hexagonal Sc2AgZn6 (P6/mmm); DFT-r2SCAN; volume of the conventional unit cell (9 atoms): 148.7 Å³
monoclinic Rb2Np2ZrS6 (C2/m); r²SCAN+rVV10; volume of the conventional unit cell: 639.1 Å³; number of atoms in the cell: 22
monoclinic Tl2Hg3Te4 (C2/c); vdW-DF3-opt2; volume of the conventional unit cell: 1162 Å³; number of atoms in the cell: 36
tetragonal CaZn2Al2 (P4/nmm); DFT-r2SCAN; volume of the conventional unit cell (10 atoms): 192.2 Å³